DFT results

## B$_2$BrI$_5$ [Pm], at 8 GPa
r2SCAN+D3(BJ) results
remark: without LO-TO splitting
top zone-centre optical mode: 774 cm⁻¹

## C$_{11}$H$_{10}$N$_2$O$_6$ [P$\bar{1}$]
r2SCAN+rVV10 results
hole effective mass at 10° from the a axis: 29 m_e

## CuGa$_2$AsS$_2$ [I$\bar{4}$m2], H interstitial, in the growth that favours it most
r2SCAN with HSE06 band edges results
formation energy for E$_F$ in the middle of the band gap: 1.63 eV

## CsHfCl$_{14}$ [P1]
r2SCAN+rVV10 results
Hf NQCC (absolute value): 374 MHz
max. NQR freq. (Hf): 73.5 MHz

## Y$_8$PdS$_3$ [P6$_3$mc]
r2SCAN+rVV10 results
total magnetic moment per atom: 0.00 μB per atom

## Ca2PdRuO6 [C2/m]
DFT-r2SCAN results
mean-field estimate of the ordering temperature: 209 K
magnon bandwidth W: 435 meV

## CaFeAl$_4$ [Pmma]
DFT-r2SCAN results
maximum local magnetic moment: 1.57 μ_B
net magnetization: 0.00 T
absolute spin polarisation at the Fermi level: 0.00 %
FM stabilisation energy against the most favourable competing order: -12 meV per magnetic atom

## EuTl$_3$ [Pm$\bar{3}$m], (111) slab, EuTl$_3$ termination above EuTl$_3$
DFT-r2SCAN results
surface energy: 0.54 J/m^2

## Y2WO6 [P2/c]
DFT-HSE06 results
computed energy gap: 4.86 eV

## TaW$_4$ [I4/m]
MACE-MPA-0 (machine-learned potential) results
frequency of the lowest Γ-point optical mode (negative values denote imaginary frequencies): 144.2 cm⁻¹

## NbRhSi [Pnma]
HSE06 with spin–orbit coupling results
Seebeck coefficient along a at zero doping and T = 300 K: 12 μV/K
Seebeck coefficient along a at zero doping and T = 600 K: 15 μV/K
Seebeck coefficient along a at zero doping and T = 900 K: 15 μV/K
b-axis Seebeck coefficient α$_b$ (undoped, T = 300 K): 6 μV/K
b-axis Seebeck coefficient α$_b$ (undoped, T = 600 K): 4 μV/K
b-axis Seebeck coefficient α$_b$ (undoped, T = 900 K): 2 μV/K

## stillwellite-(Ce) (CeSiBO$_5$)
r2SCAN+U and HSE06 results
stiffness coefficient c$_{11}$: 245 GPa
stiffness coefficient c$_{12}$: 91.9 GPa
stiffness coefficient c$_{13}$: 116 GPa
stiffness coefficient c$_{33}$: 279 GPa
stiffness coefficient c$_{44}$: 72.5 GPa
stiffness coefficient c$_{14}$: -3.8 GPa

## Sc6RhAl3 [P21/m]
DFT-r2SCAN results
Sc 3d projected DOS at the Fermi level (states/eV per Sc atom): 0.85
Rh 4d projected DOS at the Fermi level (states/eV per Rh atom): 0.32
Al 3p projected DOS at the Fermi level (states/eV per Al atom): 0.24

## NaInSe2 [I-42d], on the lattice of NaInS2
r2SCAN+rVV10 results
effective mass of electrons: 0.23 m_e

## MnTiVSe$_4$ [P1], Hf substituting for Ti, 1 in 4
r2SCAN+rVV10 results
remark: doubtful: it includes the strain energy of another functional's geometry
ΔE$_{sub}$: -0.47 eV

## CuAg$_5$In$_2$ [P4/mmm]
DFT-r2SCAN results
bulk modulus: 96 GPa

## Cs3CeCu2Cl9 [P-3m1]
r2SCAN+rVV10 results
Ce magnetic moment: 0.82 μ_B
Cu magnetic moment: 0.29 μ_B

## TaMnGa$_2$ [P4/mmm], neutral He interstitial, 32-atom cell
DFT-r2SCAN results
maximum atomic displacement in the host lattice: 0.209 Å

## hexagonal MnCoGe
PET-OMat-S (machine-learned potential) results
frequency of the lowest Γ-point optical mode (negative values denote imaginary frequencies): 109.5 cm⁻¹

## Sc$_3$Cu$_4$Ge$_2$Si$_2$ [Immm]
DFT-r2SCAN results
Re(ε) at 633 nm: 8.2
ε″(633 nm): 22

## YAgSn [P$\bar{6}$2m]
DFT-r2SCAN results
modulus of rigidity: 43.5 GPa
elastic modulus (E): 110 GPa
negative ratio of transverse to axial strain: 0.27
density: 7.40 g/cm^3
bulk modulus (K): 78.0 GPa
Ranganathan–Ostoja-Starzewski anisotropy index: 0.28

## BaSn$_2$O$_3$ [Pca2$_1$], N substituting for O (site 2 of 3), 1 in 12
r2SCAN0 results
remark: doubtful: a hybrid seldom loses a moment, so this one has probably kept a false state from its start
computed widest band gap in the vicinity of the Fermi level: 1.717 eV
computed energy gap between occupied and unoccupied states: 0.000 eV
net spin magnetization integrated over the cell: 0.000 μ_B
largest atomic spin magnetic moment: 0.000 μ_B

## Cs$_3$Ca$_2$PuCl$_9$ [P$\bar{3}$m1]
r2SCAN+U results
ΔH$_f$: -2.50 eV per atom

## NaLiBe$_2$Sb$_2$ [C2/m]
DFT-PBEsol results
remark: doubtful
static ε$_r$: 16.0

## SrCaYBiO$_6$ [P$\bar{1}$]
DFT-r2SCAN results
Ca NQCC (absolute value): 3.45 MHz
max. NQR freq. (Ca): 0.735 MHz

## Y$_4$AgIn [P4/mmm]
DFT-r2SCAN results
intensity reflection coefficient at 450 nm: 50 %
intensity reflection coefficient at 550 nm: 48 %
intensity reflection coefficient at 633 nm: 49 %
intensity reflection coefficient at 650 nm: 51 %

## Ca3CoRhO6 [P-1]
r2SCAN+U results
convex hull distance ΔE$_{hull}$: 20 meV/atom
density: 4.81 g/cm^3

## La$_4$AgO$_7$ [C2/m]
r2SCAN+rVV10 results
total magnetic moment per atom: 0.00 μB per atom

## Ni2MnPtO8 [P2/m]
r2SCAN+U results
logarithmic derivative of the magnetic moment with respect to volume: 2.57
bulk modulus (K): 135 GPa

## FeN$_2$Se$_2$ [C2/m]
r2SCAN+rVV10 results
imaginary dielectric function ε$_2$ (interband only) at 3 eV: 6.5
imaginary dielectric function ε$_2$ (interband only) at 5 eV: 3.0

## LaCuSn$_2$ [Cmcm]
DFT-r2SCAN results
V$_{zz}$(La): -3.10 ×10²¹ V/m²
EFG asymmetry (La): 0.66
La NQCC (absolute value): 15.4 MHz
max. NQR freq. (La): 3.15 MHz
V$_{zz}$(Cu): -0.57 ×10²¹ V/m²
EFG asymmetry (Cu): 0.34

## Cr2RhTe4 [Fdd2]
DFT-r2SCAN results
magnitude of the Cr spin magnetic moment with spin-orbit coupling: 3.40 μ_B
magnitude of the Rh spin magnetic moment with spin-orbit coupling: 0.26 μ_B
total spin magnetic moment with spin-orbit coupling: 7.03 μB per formula unit